Task: estimate the AFQMC on cohesion (with the RPA's size correction) result for CsSbO$_2$ [C2/c].
Answer: AFQMC cohesive energy 3.90 eV atom⁻¹ and proportion of the cohesion energy arising from correlation effects 53 %